{"formula": "Rh2Si3Y3", "sg": "No. 63", "xc": "DFT-r2SCAN", "volume of the conventional unit cell (Z = 4) [Å³]": 611.8}
{"formula": "Pb3CdS2Se2", "sg": "R-3m", "xc": "DFT-r2SCAN", "unit cell volume (hexagonal axes, Z = 3) [Å³]": 629.9}
{"formula": "MgAu2SiS4", "sg": "I-42m", "xc": "DFT-PBEsol", "unit cell volume (Z = 2) [Å³]": 332.8, "volume per atom [Å³]": 20.80}
{"formula": "LiMgMn2Ni4", "sg": "No. 123", "xc": "DFT-r2SCAN", "cell volume V [Å³]": 96.80, "number of formula units Z": 1, "volume per atom [Å³]": 12.10}
{"formula": "Ag4GeTe4", "sg": "P21/c", "xc": "DFT-r2SCAN", "cell volume V (36 atoms) [Å³]": 1063, "volume per atom [Å³]": 29.54}
{"formula": "Cs2NaAsBr6", "sg": "Fm-3m", "xc": "MS-B86bl", "cell volume V [Å³]": 1504, "number of atoms in the cell": 40}
{"formula": "Mg2AsN3", "sg": "Cmce", "xc": "DFT-r2SCAN", "unit cell volume (48 atoms) [Å³]": 542.2}
{"formula": "CeMgO6Te", "sg": "No. 163", "xc": "DFT-r2SCAN", "cell volume [Å³]": 226.8, "number of atoms in the cell": 18}
{"formula": "Ag3Cd4F12", "sg": "No. 204", "xc": "DFT-r2SCAN", "conventional cell volume (38 atoms) [Å³]": 598.9}
{"formula": "K2NiF4-type rubidium tetrafluorozincate", "sg": "No. 139", "xc": "DFT-r2SCAN", "unit cell volume (14 atoms) [Å³]": 233.5}
{"formula": "AgCa2Sr", "sg": "No. 99", "xc": "DFT-r2SCAN", "volume of the unit cell (4 atoms) [Å³]": 145.5}
{"formula": "GaInSe3", "sg": "No. 36", "xc": "r²SCAN+rVV10", "unit-cell volume [Å³]": 533.0, "number of atoms in the cell": 20}
{"formula": "F5SrY", "sg": "No. 12", "xc": "PET-MAD-S 1.6 (machine-learned potential)", "unit cell volume [Å³]": 275.8, "number of atoms in the cell": 14, "volume per atom [Å³]": 19.70}
{"formula": "Hg4SSe3", "sg": "No. 154", "xc": "r²SCAN+rVV10", "volume of the conventional unit cell [Å³]": 613.4, "number of atoms in the cell": 24, "volume per atom [Å³]": 25.56}
{"formula": "strontium aluminum niobate (Sr2AlNbO6)", "sg": "No. 225", "xc": "SOGGA", "unit cell volume (Z = 4) [Å³]": 466.4}
{"formula": "F2SeSr2", "sg": "No. 139", "xc": "MS-PBEl", "volume of the unit cell (10 atoms) [Å³]": 215.6}
{"formula": "CoRu3Ag6Cu6", "sg": "Pm", "xc": "DFT-r2SCAN", "remark": "doubtful", "volume of the conventional unit cell [Å³]": 226.8, "number of formula units Z": 1}
{"formula": "BaPdInAl2", "sg": "I4mm", "xc": "r²SCAN+SOC", "unit cell volume (10 atoms) [Å³]": 239.3}
{"formula": "Ca3MoO6", "sg": "P21/c", "xc": "DFT-r2SCAN", "cell volume V [Å³]": 255.4, "number of atoms in the cell": 20, "volume per atom [Å³]": 12.77}
{"formula": "C40H42", "sg": "No. 2", "xc": "rVV10", "unit cell volume (82 atoms) [Å³]": 724.4}
{"formula": "Pd2PtRh", "sg": "No. 123", "xc": "DFT-r2SCAN", "unit cell volume [Å³]": 59.28, "number of atoms in the cell": 4}
{"formula": "C5GeSi4", "sg": "No. 160", "xc": "GFN1-xTB (tight binding)", "unit cell volume (hexagonal axes) [Å³]": 344.4, "number of formula units Z": 3}
{"formula": "GeSbSc", "sg": "No. 129", "xc": "DFT-PBEsol", "unit cell volume (Z = 2) [Å³]": 124.9, "volume per atom [Å³]": 20.82}
{"formula": "MnZn3Pt12", "sg": "Im-3m", "xc": "MACE-MPA-0 (machine-learned potential)", "unit cell volume [Å³]": 484.4, "number of atoms in the cell": 32, "volume per atom [Å³]": 15.14}